DFT results

| compound | space group | theory | result |
|---|---|---|---|
| FrCrF6 | #12 | r2SCAN+U | magnetic polarization J 0.079 T |
| AgInTeSe | #24 | r2SCAN meta-GGA | theoretical density 5.75 g/cc; energy relative to the most stable decomposition products 12 meV/atom; energy of cohesion 2.96 eV per atom |